First-principles data

With r²SCAN, we obtain for La<sub>4</sub>CoAu<sub>3</sub> (space group P4/mmm) an average Bader volume of La of 22.9 Å3, an average Bader volume of Co of 24.4 Å3 and an average Bader volume of Au of 30.5 Å3.
With r²SCAN, we obtain for AcHg2Al2 (space group P4/nmm) an average Bader volume of Ac of 26.8 Å3, an average Bader volume of Hg of 32.3 Å3 and an average Bader volume of Al of 13.5 Å3.
Calculations on In<sub>5</sub>Te<sub>3</sub> (space group Cmcm) with r2SCAN+rVV10 yield an average Bader volume of In of 25.0 Å3 and an average Bader volume of Te of 37.3 Å3.
With r2SCAN+rVV10, we obtain for HgHI (space group C2) an average Bader volume of Hg of 30.2 Å3, an average Bader volume of H of 9.8 Å3 and an average Bader volume of I of 45.0 Å3.
Calculations on Nb12Pd3In (space group Pmmm) with r²SCAN yield an average Bader volume of Nb of 16.7 Å3, an average Bader volume of Pd of 20.7 Å3 and an average Bader volume of In of 20.3 Å3.
With r²SCAN, we obtain for Ta2NbIr (space group Ama2) an average Bader volume of Ta of 15.1 Å3, an average Bader volume of Nb of 14.4 Å3 and an average Bader volume of Ir of 23.4 Å3.
Calculations on BaPd<sub>4</sub>Ga<sub>4</sub> (space group I4/m) with r²SCAN yield an average Bader volume of Ba of 28.2 Å3, an average Bader volume of Pd of 20.2 Å3 and an average Bader volume of Ga of 16.7 Å3.
With r2SCAN+rVV10, we obtain for Sc<sub>4</sub>SbTe<sub>3</sub> (space group I4/mmm) an average Bader volume of Sc of 12.5 Å3, an average Bader volume of Sb of 38.5 Å3 and an average Bader volume of Te of 37.7 Å3.
With r2SCAN+rVV10, we obtain for C12H11NO3S2 (space group P-1) an average Bader volume of C of 8.8 Å3, an average Bader volume of H of 5.9 Å3, an average Bader volume of O of 16.9 Å3, an average Bader volume of N of 11.3 Å3 and an average Bader volume of S of 23.6 Å3.
Calculations on TiSb<sub>2</sub> (titanium diantimonide) (space group Pnma) with r²SCAN yield an average Bader volume of Ti of 11.8 Å3 and an average Bader volume of Sb of 27.0 Å3.
With r2SCAN+rVV10, we obtain for ordered TlI<sub>0.5</sub>Br<sub>0.5</sub> (space group P4/mmm) an average Bader volume of Tl of 33.6 Å3, an average Bader volume of I of 47.9 Å3 and an average Bader volume of Br of 42.0 Å3.
With r²SCAN, we obtain for Li<sub>2</sub>Cu<sub>2</sub>ZrS<sub>4</sub> (space group C2/m) an average Bader volume of Li of 4.0 Å3, an average Bader volume of Cu of 12.6 Å3, an average Bader volume of Zr of 12.3 Å3 and an average Bader volume of S of 27.1 Å3.
With r2SCAN+U, we obtain for CaCoF<sub>5</sub> (space group P2<sub>1</sub>/c) an average Bader volume of Ca of 11.7 Å3, an average Bader volume of Co of 7.2 Å3 and an average Bader volume of F of 15.6 Å3.
With r²SCAN, we obtain for ZrFeB4 (space group Pbam) an average Bader volume of Zr of 11.4 Å3, an average Bader volume of Fe of 9.2 Å3 and an average Bader volume of B of 8.1 Å3.
With r2SCAN+U+rVV10, we obtain for Na<sub>4</sub>LiVI<sub>8</sub> (space group Cmmm) an average Bader volume of Na of 9.8 Å3, an average Bader volume of Li of 4.5 Å3, an average Bader volume of V of 12.0 Å3 and an average Bader volume of I of 52.4 Å3.
Calculations on Ta3V3Ir2 (space group R32) with r²SCAN yield an average Bader volume of Ta of 14.8 Å3, an average Bader volume of V of 10.6 Å3 and an average Bader volume of Ir of 23.0 Å3.
Calculations on Cu2AgAu9 (space group P4/mmm) with r²SCAN yield an average Bader volume of Cu of 11.5 Å3, an average Bader volume of Ag of 15.1 Å3 and an average Bader volume of Au of 17.8 Å3.
Calculations on Y<sub>3</sub>C<sub>4</sub> (space group P4/mnc) with r²SCAN yield an average Bader volume of Y of 14.4 Å3 and an average Bader volume of C of 15.6 Å3.
Calculations on VWRhIr (space group I-4m2) with r²SCAN yield an average Bader volume of V of 9.2 Å3, an average Bader volume of W of 14.1 Å3, an average Bader volume of Rh of 15.3 Å3 and an average Bader volume of Ir of 18.0 Å3.
Calculations on Hf<sub>2</sub>TiNi<sub>3</sub>PdAs<sub>4</sub> (space group Pm) with r²SCAN yield an average Bader volume of Hf of 13.4 Å3, an average Bader volume of Ti of 10.2 Å3, an average Bader volume of Ni of 13.0 Å3, an average Bader volume of Pd of 17.6 Å3 and an average Bader volume of As of 20.2 Å3.
Calculations on BaAlSbS<sub>4</sub> (space group P2<sub>1</sub>/m) with r2SCAN+rVV10 yield an average Bader volume of Ba of 27.5 Å3, an average Bader volume of Al of 4.9 Å3, an average Bader volume of Sb of 23.8 Å3 and an average Bader volume of S of 32.8 Å3.
Calculations on TaPd2Te3 (space group P21/m) with r2SCAN+rVV10 yield an average Bader volume of Pd of 18.5 Å3, an average Bader volume of Ta of 14.6 Å3 and an average Bader volume of Te of 32.0 Å3.
Calculations on CeNiIn4 (space group Cmcm) with r²SCAN yield an average Bader volume of Ce of 23.2 Å3, an average Bader volume of Ni of 16.5 Å3 and an average Bader volume of In of 24.0 Å3.
Calculations on FeRh<sub>2</sub>Cu<sub>2</sub> (space group R-3m) with r²SCAN yield an average Bader volume of Fe of 10.2 Å3, an average Bader volume of Rh of 15.7 Å3 and an average Bader volume of Cu of 11.1 Å3.